Simulation summary

Within r2SCAN+rVV10, Au5S2Br in Cmme is found to have a total spin moment per formula unit of 0.00 μB.

Within HSE06+D3, HgGa2Se2S2 in C2 is found to have a total magnetic moment of 0.00 μB per formula unit.